{"compound": "Ti3Nb2Cr3N8", "space_group": "Pm", "method": "DFT-PBEsol", "volume of the unit cell [Å³]": 148.5, "number of formula units Z": 1}
{"compound": "YAG (Y3Al5O12)", "method": "DFT-HSE06", "volume of the unit cell (160 atoms) [Å³]": 1726}
{"compound": "Li5Ti3O8", "space_group": "R-3m", "method": "DFT-r2SCAN", "volume of the unit cell (hexagonal axes, Z = 3) [Å³]": 423.8, "volume per atom [Å³]": 8.830}
{"compound": "In2ZrSe3", "space_group": "P2_1/m", "method": "rVV10", "volume of the unit cell [Å³]": 339.5, "number of formula units Z": 2}
{"compound": "Ga3Al2BN6", "space_group": "Cm", "method": "DFT (LDA)", "volume of the unit cell [Å³]": 237.3, "number of formula units Z": 2}
{"compound": "Ba3SrMg3", "space_group": "Cmmm", "method": "DFT-r2SCAN", "volume of the unit cell [Å³]": 1286, "number of atoms in the cell": 28}
{"compound": "LiYTe2", "space_group": "P4/mmm", "method": "DFT-PBEsol", "volume of the unit cell [Å³]": 110.2, "number of atoms in the cell": 4}
{"compound": "zinc-blende SiGe", "space_group": "F-43m", "method": "revPBE", "volume of the unit cell [Å³]": 182.9, "number of atoms in the cell": 8, "volume per atom [Å³]": 22.86}
{"compound": "CaPdGa2Si", "space_group": "Imm2", "method": "DFT-r2SCAN", "volume of the unit cell [Å³]": 182.1, "number of atoms in the cell": 10}
{"compound": "YAu2InSe5", "space_group": "P-1", "method": "r2SCAN+rVV10", "volume of the unit cell (Z = 6) [Å³]": 1489}
{"compound": "NaSrCaAu2", "space_group": "P4_2/mnm", "method": "DFT-r2SCAN", "volume of the unit cell [Å³]": 554.8, "number of atoms in the cell": 20, "volume per atom [Å³]": 27.74}
{"compound": "Pb5ZnSTe5", "space_group": "P3m1", "method": "r2SCAN+SOC", "volume of the unit cell (12 atoms) [Å³]": 489.3}
{"compound": "ReO3-type CaZrF6", "method": "DFT-PBEsol", "volume of the unit cell (Z = 4) [Å³]": 616.5}
{"compound": "AlAsO4", "space_group": "P21212", "method": "DFT-r2SCAN", "volume of the unit cell [Å³]": 105.6, "number of formula units Z": 2}
{"compound": "LiMo2O4", "space_group": "Fd-3m", "method": "DFT-PBEsol", "volume of the unit cell (56 atoms) [Å³]": 568.6}
{"compound": "Ag2B2SSe3", "space_group": "C2", "method": "PET-MAD-S 1.6 (machine-learned potential)", "volume of the unit cell [Å³]": 292.3, "number of atoms in the cell": 16}
{"compound": "RbCr2F6", "space_group": "P4_122", "method": "r2SCAN+U", "volume of the unit cell [Å³]": 570.2, "number of formula units Z": 4}
{"compound": "AgAlOSe", "space_group": "P4/nmm", "method": "rev-vdW-DF2", "volume of the unit cell [Å³]": 123.9, "number of atoms in the cell": 8}
{"compound": "La6Co2C", "space_group": "C2/m", "method": "r2SCAN+rVV10", "volume of the unit cell (Z = 2) [Å³]": 518.2}
{"compound": "Ga2S2Se", "space_group": "Imm2", "method": "DFT-PBEsol", "volume of the unit cell [Å³]": 221.5, "number of formula units Z": 2}
{"compound": "rock-salt YN", "space_group": "Fm-3m", "method": "DFT (LDA)", "volume of the unit cell (Z = 4) [Å³]": 112.4}
{"compound": "MgMn8Al5S", "space_group": "I4/mmm", "method": "DFT-r2SCAN", "volume of the unit cell (Z = 4) [Å³]": 871.8, "volume per atom [Å³]": 14.53}
{"compound": "Ti2FeB2", "space_group": "Cmmm", "method": "DFT-r2SCAN", "volume of the unit cell [Å³]": 104.4, "number of atoms in the cell": 10, "volume per atom [Å³]": 10.44}
{"compound": "ilmenite LiNbO3", "method": "SevenNet-l3i5+D3(BJ) (machine-learned potential)", "volume of the unit cell (hexagonal axes) [Å³]": 336.5, "number of atoms in the cell": 30}
{"compound": "Zr4Hf4SiGe3", "space_group": "I4mm", "method": "PET-MAD-S 1.6 (machine-learned potential)", "volume of the unit cell (24 atoms) [Å³]": 479.8}
{"compound": "NaIn5Se5S3", "space_group": "Cm", "method": "r2SCAN+rVV10", "volume of the unit cell (28 atoms) [Å³]": 800.0}
{"compound": "BaSeF6", "space_group": "R-3m", "method": "DFT-r2SCAN", "volume of the unit cell (hexagonal axes) [Å³]": 356.6, "number of atoms in the cell": 24}
{"compound": "CsNaCo4As4", "space_group": "I4mm", "method": "DFT-r2SCAN", "volume of the unit cell [Å³]": 409.8, "number of formula units Z": 2}
{"compound": "Zr4CN3", "space_group": "R-3m", "method": "DFT-r2SCAN", "volume of the unit cell (hexagonal axes, 24 atoms) [Å³]": 295.9}
{"compound": "Zr4RhSi", "space_group": "I422", "method": "DFT-r2SCAN", "volume of the unit cell [Å³]": 233.8, "number of formula units Z": 2}
{"compound": "MgCdO2", "space_group": "C2/c", "method": "SevenNet-l3i5 (machine-learned potential)", "volume of the unit cell (16 atoms) [Å³]": 194.0}
{"compound": "K2BaZn2Se4", "space_group": "C2/m", "method": "r2SCAN+rVV10", "volume of the unit cell [Å³]": 547.4, "number of formula units Z": 2}